First-principles data

BaCuErS$_3$ (Cmcm, No. 63) (calculated at 600 K) was studied in DFT (r2SCAN), where its lattice contribution to the thermal conductivity parallel to a equals 1.9 W/m·K, its κ$_{lat}$ (b axis) equals 0.93 W/m·K and its phonon thermal conductivity parallel to c equals 1.2 W/m·K.
Within r2SCAN+U, Fe$_2$MgO$_6$Pd (R3, No. 146) (calculated at 600 K) is found to have a lattice contribution to the thermal conductivity parallel to a of 5.9 W/m·K, a κ$_{lat}$ (b axis) of 5.9 W/m·K and a phonon thermal conductivity parallel to c of 6.8 W/m·K.
Cd$_2$SeTe$_2$Zn (Cmc2$_1$, No. 36) (calculated at 300 K) was studied in r2SCAN+rVV10, where its lattice contribution to the thermal conductivity parallel to a equals 3.3 W/m·K, its κ$_{lat}$ (b axis) equals 3.4 W/m·K and its phonon thermal conductivity parallel to c equals 3.7 W/m·K.
Within DFT (r2SCAN), Cu2Ga2TeS3 (C2) (at 600 K) is found to have a lattice thermal conductivity of 3.5 W/m·K, a κ$_L$ (isotopically pure) of 3.5 W/m·K, a lattice thermal conductivity at a grain size of 100 nm of 2.0 W/m·K, a phonon thermal diffusivity of 1.8 mm²/s, a volumetric heat capacity at constant volume of 1.97 MJ/(m³ K) and a heat-capacity-weighted anharmonic phonon linewidth as a percentage of frequency of 6.5.
DyLiO$_2$ (Pnma, No. 62) (calculated at 300 K) was studied in DFT (r2SCAN), where its lattice thermal conductivity equals 6.1 W/m·K, its κ$_L$ (isotopically pure) equals 6.2 W/m·K, its lattice thermal conductivity at a grain size of 100 nm equals 3.8 W/m·K, its phonon thermal diffusivity equals 2.3 mm²/s, its volumetric heat capacity at constant volume equals 2.64 MJ/(m³ K) and its heat-capacity-weighted anharmonic phonon linewidth as a percentage of frequency equals 3.8.
Within DFT (r2SCAN), Ba3MgRu2O9 (P-3m1) (at 300 K) is found to have a lattice contribution to the thermal conductivity parallel to a of 6.8 W/m·K, a κ$_{lat}$ (b axis) of 6.8 W/m·K and a phonon thermal conductivity parallel to c of 6.4 W/m·K.
Within r2SCAN+U, FFeO$_4$P (C2/c, No. 15) (calculated at 600 K) is found to have a lattice thermal conductivity of 2.1 W/m·K, a κ$_L$ (isotopically pure) of 2.1 W/m·K, a lattice thermal conductivity at a grain size of 100 nm of 1.9 W/m·K, a phonon thermal diffusivity of 0.68 mm²/s, a volumetric heat capacity at constant volume of 3.05 MJ/(m³ K) and a heat-capacity-weighted anharmonic phonon linewidth as a percentage of frequency of 6.4.
Within r2SCAN+rVV10, CdCsTbTe$_3$ (Cmcm, No. 63) (calculated at 300 K) is found to have a lattice thermal conductivity of 1.0 W/m·K, a κ$_L$ (isotopically pure) of 1.0 W/m·K, a lattice thermal conductivity at a grain size of 100 nm of 0.83 W/m·K, a phonon thermal diffusivity of 0.94 mm²/s, a volumetric heat capacity at constant volume of 1.10 MJ/(m³ K) and a heat-capacity-weighted anharmonic phonon linewidth as a percentage of frequency of 2.2.
ZnMnGa4Se8 (C2) (at 300 K) was studied in r2SCAN+rVV10, where its lattice thermal conductivity equals 6.2 W/m·K, its κ$_L$ (isotopically pure) equals 6.4 W/m·K, its lattice thermal conductivity at a grain size of 100 nm equals 3.2 W/m·K, its phonon thermal diffusivity equals 3.8 mm²/s, its volumetric heat capacity at constant volume equals 1.62 MJ/(m³ K) and its heat-capacity-weighted anharmonic phonon linewidth as a percentage of frequency equals 0.80.
Within DFT (r2SCAN), MgO$_3$Zr (R3c, No. 161) (calculated at 300 K) is found to have a lattice contribution to the thermal conductivity parallel to a of 10 W/m·K, a κ$_{lat}$ (b axis) of 10 W/m·K and a phonon thermal conductivity parallel to c of 11 W/m·K.
cubic BAs (F-43m) (at 300 K) was studied in DFT (r2SCAN), where its lattice thermal conductivity equals 1400 W/m·K, its κ$_L$ (isotopically pure) equals 1700 W/m·K, its lattice thermal conductivity at a grain size of 100 nm equals 110 W/m·K, its phonon thermal diffusivity equals 680 mm²/s, its volumetric heat capacity at constant volume equals 2.07 MJ/(m³ K) and its heat-capacity-weighted anharmonic phonon linewidth as a percentage of frequency equals 0.028. When it is measured, the thermal conductivity is 1000 W/(m K) (zincblende, single crystal, grown by chemical vapor transport).
BaFScSe$_2$ (P4/mmm, No. 123) (calculated at 300 K) was studied in DFT (r2SCAN), where its lattice contribution to the thermal conductivity parallel to a equals 3.7 W/m·K, its κ$_{lat}$ (b axis) equals 3.7 W/m·K and its phonon thermal conductivity parallel to c equals 7.0 W/m·K.
SmSI-type ClHfN (calculated at 600 K) was studied in r2SCAN+rVV10, where its lattice contribution to the thermal conductivity parallel to a equals 8.5 W/m·K, its κ$_{lat}$ (b axis) equals 8.5 W/m·K and its phonon thermal conductivity parallel to c equals 0.78 W/m·K.
rock-salt CaTe (Fm$\bar{3}$m, No. 225) (calculated at 600 K) was studied in r2SCAN+rVV10, where its lattice thermal conductivity equals 5.2 W/m·K, its κ$_L$ (isotopically pure) equals 5.3 W/m·K, its lattice thermal conductivity at a grain size of 100 nm equals 3.3 W/m·K, its phonon thermal diffusivity equals 4.0 mm²/s, its volumetric heat capacity at constant volume equals 1.28 MJ/(m³ K) and its heat-capacity-weighted anharmonic phonon linewidth as a percentage of frequency equals 3.2.
Within DFT (r2SCAN), Li$_3$O$_4$Ta (P2/c, No. 13) (calculated at 300 K) is found to have a lattice thermal conductivity of 3.5 W/m·K, a κ$_L$ (isotopically pure) of 3.5 W/m·K, a lattice thermal conductivity at a grain size of 100 nm of 2.7 W/m·K, a phonon thermal diffusivity of 1.1 mm²/s, a volumetric heat capacity at constant volume of 3.35 MJ/(m³ K) and a heat-capacity-weighted anharmonic phonon linewidth as a percentage of frequency of 5.0.
VOBr (Pmmn) (at 600 K) was studied in r2SCAN+U+rVV10, where its lattice contribution to the thermal conductivity parallel to a equals 6.3 W/m·K, its κ$_{lat}$ (b axis) equals 6.7 W/m·K and its phonon thermal conductivity parallel to c equals 0.55 W/m·K.
PrBi2O4I (P4/mmm) (at 600 K) was studied in DFT (r2SCAN), where its lattice contribution to the thermal conductivity parallel to a equals 3.2 W/m·K, its κ$_{lat}$ (b axis) equals 3.2 W/m·K and its phonon thermal conductivity parallel to c equals 0.68 W/m·K.
FeKSe$_2$ (C2/c, No. 15) (calculated at 300 K) was studied in r2SCAN+rVV10, where its lattice thermal conductivity equals 1.2 W/m·K, its κ$_L$ (isotopically pure) equals 1.2 W/m·K, its lattice thermal conductivity at a grain size of 100 nm equals 1.0 W/m·K, its phonon thermal diffusivity equals 0.83 mm²/s, its volumetric heat capacity at constant volume equals 1.46 MJ/(m³ K) and its heat-capacity-weighted anharmonic phonon linewidth as a percentage of frequency equals 3.3.
Within DFT (r2SCAN), Ho2CuGe4O12 (P-1) (at 300 K) is found to have a lattice thermal conductivity of 4.0 W/m·K, a κ$_L$ (isotopically pure) of 4.0 W/m·K, a lattice thermal conductivity at a grain size of 100 nm of 2.9 W/m·K, a phonon thermal diffusivity of 1.7 mm²/s, a volumetric heat capacity at constant volume of 2.34 MJ/(m³ K) and a heat-capacity-weighted anharmonic phonon linewidth as a percentage of frequency of 2.0.
Within r2SCAN+U, Mn2(HPO3)F2 (Pnma) (at 600 K) is found to have a lattice contribution to the thermal conductivity parallel to a of 1.9 W/m·K, a κ$_{lat}$ (b axis) of 2.2 W/m·K and a phonon thermal conductivity parallel to c of 1.8 W/m·K.
Within DFT (r2SCAN), Sr2ErRuO6 double perovskite (at a temperature of 300 K) is found to have a lattice contribution to the thermal conductivity parallel to a of 3.2 W/m·K, a κ$_{lat}$ (b axis) of 3.3 W/m·K and a phonon thermal conductivity parallel to c of 3.4 W/m·K.
Within DFT (r2SCAN), O$_3$SrZr (Pnma, No. 62) (calculated at 600 K) is found to have a lattice thermal conductivity of 2.2 W/m·K, a κ$_L$ (isotopically pure) of 2.2 W/m·K, a lattice thermal conductivity at a grain size of 100 nm of 2.0 W/m·K, a phonon thermal diffusivity of 0.79 mm²/s, a volumetric heat capacity at constant volume of 2.82 MJ/(m³ K) and a heat-capacity-weighted anharmonic phonon linewidth as a percentage of frequency of 7.2.
taaffeite (Al$_8$BeMg$_3$O$_{16}$) (calculated at 300 K) was studied in DFT (r2SCAN), where its lattice contribution to the thermal conductivity parallel to a equals 23 W/m·K, its κ$_{lat}$ (b axis) equals 23 W/m·K and its phonon thermal conductivity parallel to c equals 23 W/m·K.
Within DFT (r2SCAN), YVO4 (I41/amd) (at 600 K) is found to have a lattice thermal conductivity of 4.6 W/m·K, a κ$_L$ (isotopically pure) of 4.6 W/m·K, a lattice thermal conductivity at a grain size of 100 nm of 3.9 W/m·K, a phonon thermal diffusivity of 1.6 mm²/s, a volumetric heat capacity at constant volume of 2.83 MJ/(m³ K) and a heat-capacity-weighted anharmonic phonon linewidth as a percentage of frequency of 4.1.
Within DFT (r2SCAN), BaLu2O4 (Fd-3m) (at 300 K) is found to have a lattice thermal conductivity of 7.6 W/m·K, a κ$_L$ (isotopically pure) of 7.7 W/m·K, a lattice thermal conductivity at a grain size of 100 nm of 4.2 W/m·K, a phonon thermal diffusivity of 3.7 mm²/s, a volumetric heat capacity at constant volume of 2.09 MJ/(m³ K) and a heat-capacity-weighted anharmonic phonon linewidth as a percentage of frequency of 2.8.
Within r2SCAN+rVV10, orthorhombic inverse perovskite OSiSr$_3$ (calculated at 600 K) is found to have a lattice thermal conductivity of 1.4 W/m·K, a κ$_L$ (isotopically pure) of 1.4 W/m·K, a lattice thermal conductivity at a grain size of 100 nm of 1.3 W/m·K, a phonon thermal diffusivity of 0.89 mm²/s, a volumetric heat capacity at constant volume of 1.61 MJ/(m³ K) and a heat-capacity-weighted anharmonic phonon linewidth as a percentage of frequency of 6.3.
Within r2SCAN+rVV10, SrCaMgP2 (Cmc21) (at 600 K) is found to have a lattice contribution to the thermal conductivity parallel to a of 2.3 W/m·K, a κ$_{lat}$ (b axis) of 1.3 W/m·K and a phonon thermal conductivity parallel to c of 1.7 W/m·K.
O$_8$Sr$_2$Zr$_3$ (C2/m, No. 12) (calculated at 600 K) was studied in DFT (r2SCAN), where its lattice thermal conductivity equals 3.3 W/m·K, its κ$_L$ (isotopically pure) equals 3.3 W/m·K, its lattice thermal conductivity at a grain size of 100 nm equals 2.5 W/m·K, its phonon thermal diffusivity equals 1.3 mm²/s, its volumetric heat capacity at constant volume equals 2.52 MJ/(m³ K) and its heat-capacity-weighted anharmonic phonon linewidth as a percentage of frequency equals 4.8.
Li$_4$N$_6$Si$_2$Sr$_3$ (C2/m, No. 12) (calculated at 300 K) was studied in DFT (r2SCAN), where its lattice contribution to the thermal conductivity parallel to a equals 3.2 W/m·K, its κ$_{lat}$ (b axis) equals 2.9 W/m·K and its phonon thermal conductivity parallel to c equals 3.1 W/m·K.
Bi$_2$INdO$_4$ (P4/mmm, No. 123) (calculated at 300 K) was studied in DFT (r2SCAN), where its lattice thermal conductivity equals 5.3 W/m·K, its κ$_L$ (isotopically pure) equals 5.3 W/m·K, its lattice thermal conductivity at a grain size of 100 nm equals 4.0 W/m·K, its phonon thermal diffusivity equals 2.8 mm²/s, its volumetric heat capacity at constant volume equals 1.87 MJ/(m³ K) and its heat-capacity-weighted anharmonic phonon linewidth as a percentage of frequency equals 3.1.
Within r2SCAN+rVV10, AlSiSe (R-3m) (at 300 K) is found to have a lattice contribution to the thermal conductivity parallel to a of 40 W/m·K, a κ$_{lat}$ (b axis) of 40 W/m·K and a phonon thermal conductivity parallel to c of 2.4 W/m·K.
La$_4$O$_4$S$_2$Se (Amm2, No. 38) (calculated at 600 K) was studied in DFT (r2SCAN), where its lattice thermal conductivity equals 3.1 W/m·K, its κ$_L$ (isotopically pure) equals 3.1 W/m·K, its lattice thermal conductivity at a grain size of 100 nm equals 2.4 W/m·K, its phonon thermal diffusivity equals 1.6 mm²/s, its volumetric heat capacity at constant volume equals 1.95 MJ/(m³ K) and its heat-capacity-weighted anharmonic phonon linewidth as a percentage of frequency equals 3.9.